At the r2SCAN meta-GGA level, BaBiF₇ (P2₁/c, monoclinic) shows a mean atomic volume of 15.4 A^3/atom.

According to r²SCAN+rVV10, Y₅Si₂Bi₂ (Cmce, orthorhombic) has an imaginary part of the interband dielectric function at 0.5 eV of 27, an imaginary part of the interband dielectric function at 0.75 eV of 17, an imaginary part of the interband dielectric function at 1 eV of 19, an imaginary part of the interband dielectric function at 1.25 eV of 14, an imaginary part of the interband dielectric function at 1.5 eV of 16 and an imaginary part of the interband dielectric function at 2 eV of 16.

Measurements on CeO2 (Fm-3m) find a bulk modulus of 230 GPa (fluorite, pressure derivative 4, diamond anvil cell compression). According to r2SCAN meta-GGA, fluorite CeO₂ has a bulk modulus K of 190 GPa.

According to r2SCAN meta-GGA, ScAlCO (R-3m) has a theoretical density of 3.58 g/cm3, a formation energy ΔEcp relative to the most competing phases of 15 meV per atom and a cohesive energy of 6.43 eV atom⁻¹.

At the r²SCAN+U level, BaCr(PO₄)₂ (C2/m, monoclinic) (absolute temperature 300 K) shows a κL,a of 2.8 W/(m·K), a lattice thermal conductivity along the b axis of 4.7 W/(m·K) and a lattice thermal conductivity along the c axis of 2.3 W/(m·K).

At the r2SCAN meta-GGA level, Er₂OS₂ (P2₁/c, monoclinic) (absolute temperature 300 K) shows an upper cut-off frequency enclosing 50% of the integrated spectral thermal conductivity κ(ω) for 100 nm grains of 55 cm-1 and an upper cut-off frequency enclosing 90% of the integrated spectral thermal conductivity κ(ω) for 100 nm grains of 165 cm-1.

When Nb3B4 (Immm) is measured, the density is 7.333 g/cm³ (D7b, orthorhombic, calculated from the unit cell). At the r2SCAN meta-GGA level, Nb₃B₄ (Immm, orthorhombic) shows a theoretical density of 7.30 g/cm3, a formation energy ΔEcp relative to the most competing phases of -6 meV per atom, a cohesive energy of 7.11 eV atom⁻¹ and a D(EF) of 0.28 per eV per atom.

According to r²SCAN+rVV10, cubic VN(100) grown on monoclinic Ni₅Ge₃(100) has an interface separation energy of 2.33 J/m^2, a shortest distance across the interface of 1.85 Å and a Φ(VN) − Φ(Ni₅Ge₃) of -1.14 eV.

At the r2SCAN meta-GGA level, Ti₃Ta₃Pt₂ (Pmm2, orthorhombic) shows a 44 component of the elastic stiffness tensor in Voigt notation of 91.1 GPa, a 55 component of the elastic stiffness tensor in Voigt notation of 89.1 GPa and a 66 component of the elastic stiffness tensor in Voigt notation of 90.0 GPa.

At the DFT (PBEsol) level, Ag₇In₃ (P-1, triclinic) shows an average DOS within approximately ±0.4 eV of the Fermi level of 0.280 states/eV per atom.

According to r²SCAN+rVV10, Ag₂GeTeS₂ (Imm2, orthorhombic) (remark: has imaginary modes) has a wavenumber of the most imaginary phonon mode of -8 cm-1, a highest lattice vibrational frequency of 419 cm-1 and a highest LO phonon frequency at Γ of 419 cm-1.

At the r2SCAN meta-GGA level, YAgS2 (P2/m) (remark: doubtful) shows an effective mass of electrons of 0.72 m_e.